DFT results

Compound	Space group	Functional	Remark	Result
CuInAs2O4BrF	P-1	r2SCAN+rVV10	-	unit cell volume (40 atoms) 663.2 Å³
Mn4Co3HgO12	Im-3	PBE+U	-	unit cell volume (40 atoms) 412.0 Å³
Fe2KS3	Cmcm	GGA-PBEsol	doubtful	unit cell volume 463.6 Å³; number of formula units Z 4; volume per atom 19.32 Å³
ordered Mg0.1Cd0.1Zn0.8Se	Pm	r2SCAN+rVV10	-	volume of the conventional unit cell (20 atoms) 467.1 Å³
TcCl2F5	P-1	r2SCAN+rVV10	-	volume of the conventional unit cell (8 atoms) 149.9 Å³
Al3Ga2InAs6	Cm	SevenNet-l3i5 (machine-learned potential)	-	unit-cell volume 592.3 Å³; number of atoms in the cell 24; volume per atom 24.68 Å³
In2AuCuS4	I-4	PET-MAD-S 1.6 (machine-learned potential)	-	conventional cell volume (16 atoms) 361.8 Å³; volume per atom 22.61 Å³
Ag5Pt3Ni	Imm2	SevenNet-l3i5 (machine-learned potential)	-	cell volume V (Z = 2) 297.6 Å³
Rb3KO6	C2/c	r²SCAN	-	unit cell volume 775.6 Å³; number of formula units Z 4; volume per atom 19.39 Å³
Ni6CoMn	Pmm2	MACE-MPA-0 (machine-learned potential)	-	unit cell volume (Z = 1) 89.34 Å³
HfWSi2	P2_1/m	optB88-vdW	-	volume of the unit cell 126.7 Å³; number of formula units Z 2
NbO	Pm-3m	GGA-PBE	-	volume of the unit cell 75.88 Å³; number of formula units Z 3
Co4FeNi3	Im-3m	HSE	-	cell volume V (16 atoms) 186.1 Å³
CsBi(CO3)2	P21	r2SCAN+rVV10	-	unit-cell volume (Z = 2) 305.4 Å³; volume per atom 15.27 Å³
ordered Hf0.25Ti0.75N	Cmmm	GGA-PBEsol	-	volume of the unit cell (16 atoms) 157.9 Å³; volume per atom 9.867 Å³
GeBiSb3Te7	P3m1	LDA	-	unit cell volume 368.1 Å³; number of atoms in the cell 12
BiIn4Mg3	C2/m	r²SCAN	-	unit cell volume (Z = 2) 394.1 Å³
RhZnLaGe2	I-4m2	r2SCAN+SOC	-	unit cell volume (Z = 2) 189.5 Å³
Cr6YGe6	P6/mmm	GGA-PBE	-	volume of the unit cell (13 atoms) 187.8 Å³
2H-ZnS	-	GGA-PBEsol	-	conventional cell volume 77.00 Å³; number of atoms in the cell 4
Mg2SeTe	I-42d	GGA-PBEsol	-	unit cell volume 472.6 Å³; number of formula units Z 4
PtLaSb	F-43m	PET-OMat-S (machine-learned potential)	-	cell volume V 323.1 Å³; number of formula units Z 4
Sn2Fe	Fddd	GGA-PBEsol	-	unit cell volume (Z = 16) 880.2 Å³; volume per atom 18.34 Å³
Nb2O5	Pmmn	GGA-PBE	-	unit cell volume (14 atoms) 201.6 Å³